TaNi6Cd [P4/mmm] | DFT (PBEsol) | unit-cell volume: 96.62 Å³ | number of formula units Z: 1
Y16Mo15O44(AsO4) [P-1] | r²SCAN+U | unit-cell volume: 991.2 Å³ | number of atoms in the cell: 80 | volume per atom: 12.39 Å³
YMn6Ge6 [P6/mmm] | MACE-MPA-0 (machine-learned potential) | conventional cell volume (Z = 1): 190.7 Å³
LaLuAl2O6 [R32] | r2SCAN meta-GGA | conventional cell volume (hexagonal axes, Z = 3): 313.2 Å³ | volume per atom: 10.44 Å³
Pd2Ag2Al [Fmmm] | PET-OMAD-S (machine-learned potential) | volume of the unit cell (Z = 4): 302.3 Å³
PtSn2 [Pnnm] | PET-OMAD-S (machine-learned potential) | conventional cell volume (Z = 2): 135.9 Å³
ordered YSc1.5AlIn0.5N4 [Pmm2] | PET-OMat-S (machine-learned potential) | volume of the conventional unit cell (16 atoms): 190.0 Å³
ThTeSe2 [Pm] | vdW-DF-cx | cell volume: 241.4 Å³ | number of formula units Z: 2 | volume per atom: 30.17 Å³